DFT results

1. tetragonal SrTiO3 (space group #140), silver hopping between interstitial positions, q=+2, unpaired electrons: 1: DFT-r2SCAN migration barrier in all three dimensions 2.00 eV